AgS2Y (P3m1) by r²SCAN => lowest ω_opt(Γ) (< 0 if imaginary) 52.99 cm⁻¹
Cu3NiSr2 (Fmmm) by r²SCAN => absorption cross section per unit volume of a small sphere in water from 400 to 700 nm 20 μm²/μm³, absorption cross section per unit volume of a small sphere in water from 700 to 1350 nm 8.3 μm²/μm³
LaNiBi (F-43m) by r²SCAN => static dielectric constant ε_0 24.1
Au6Ba2Si3 (P-62m) by r²SCAN => electric field gradient V_zz at Ba -0.54 ×10²¹ V/m², quadrupole asymmetry parameter for barium 0.00, Ba quadrupolar coupling constant C_Q (absolute value) 3.06 MHz, Ba NQR frequency ν_NQR (highest line) 1.53 MHz, electric field gradient V_zz at Si 1.12 ×10²¹ V/m²
GeSiS3 (P21/c) by r2SCAN+rVV10 => cell volume per atom 23.1 Å³ per atom
Al4Co3Fe (P4/mmm) by r²SCAN (remark: metallic, and in good metals electrons carry most of the heat) => K/G 1.37, longitudinal sound velocity v_L 7.28 km/s, transverse sound velocity 4.43 km/s, Debye velocity 4.89 km/s, Debye temperature 642 K, κ_L,min 1.7 W/(m K)
CeLi2Te4Y (P2/m) by r2SCAN+rVV10 shifted to the HSE06 gap => theoretical onset–gap separation (E_onset − E_gap) 1.14 eV, direct absorption onset at α = 10 μm⁻¹ 3.26 eV, direct-transition absorption coefficient α(589 nm) 0.35 per μm, maximum theoretical PV efficiency for a 0.5-micrometer-thick absorber (direct absorption only) 11.6 %
Ga3HfNi4 (P4/mmm) by r²SCAN => unscreened plasma energy of the conduction electrons 5.12 eV, smallest principal value of unscreened ħω_p 5.01 eV, first (lowest) plasmon energy 16.83 eV, solar absorptance of an opaque sample 45 %, VLT (10 nm film) 27 %, spectral width of the indefinite-permittivity range 0.00 eV
CrGaRh2 (Fm-3m) by r²SCAN => formation enthalpy -0.49 eV/atom
O3SrV (P2_1/m) by r2SCAN+U => rms atomic displacement of strontium per Cartesian direction at 0 K 0.041 angstrom, rms atomic displacement of vanadium per Cartesian direction at 0 K 0.039 angstrom, rms atomic displacement of oxygen per Cartesian direction at 0 K 0.060 angstrom
trigonal CaCd2As2(0001) with a trigonal La2O3(0001) overlayer by r2SCAN+rVV10 with HSE06 band edges => VBM of the film relative to the substrate -3.13 eV, CBM of the film relative to the substrate 1.23 eV
Mg3Mn2N4 (R-3m) by r²SCAN => cell volume per atom 10.3 Å³ per atom